Calculated properties

EuPdGa₃ (space group Cmcm) by r²SCAN+U → Curie Weiss temperature -41 K
CuCr2O7·2H2O (space group P21/c) by r²SCAN+U+rVV10 → Curie Weiss temperature 1.4 K
KTlNiCl6 (space group P-31c) by r²SCAN+U+rVV10 → Curie Weiss temperature -0.84 K
Tl2NiCl5 (space group P4/mmm) by r²SCAN+U+rVV10 → Curie Weiss temperature -304 K
Gd₃CuGeS₇ (space group P6₃) by r2SCAN → Curie Weiss temperature -5.2 K
Co3Si (space group P63/mmc) by r2SCAN → Curie Weiss temperature 958 K
Cr₂CoNi (space group Pmmm) by r2SCAN → Curie Weiss temperature -2260 K
VIrGa (space group P6̄2m) by r2SCAN (remark: With all its spins parallel, the crystal lies 22 meV per spin above this order in r2SCAN, which is far less than in the model. So its spins don't follow the model, and none of these values can be relied on) → Curie Weiss temperature -363 K
SrIrO₄ (space group Cmc2₁) by r2SCAN → Curie Weiss temperature -368 K
BiMnVO5 (space group P-1) by r²SCAN+U → Curie Weiss temperature 5.7 K
CsGdS₂ (space group P6₃/mmc) by r²SCAN+rVV10 → Curie Weiss temperature -12 K
Zr₂CoCuZn (space group P2₁/m) by r2SCAN (remark: The state that began with all its spins parallel has lost its moments, and lies 17 meV per spin above this order in r2SCAN, which is far less than parallel spins do in the model. So its spins don't follow the model, and none of these values can be relied on) → Curie Weiss temperature -100 K
BaLaZnRuO₆ (space group P1) by r2SCAN → Curie Weiss temperature -125 K
C₈H₁₀MnN₁₂ (space group P1̄) by r²SCAN+rVV10 → Curie Weiss temperature 33 K
Ba₄FeRuO₈ (space group Cmmm) by r²SCAN+U → Curie Weiss temperature -70 K
NiZrBr6 (space group P-31m) by r²SCAN+U+rVV10 → Curie Weiss temperature -5.2 K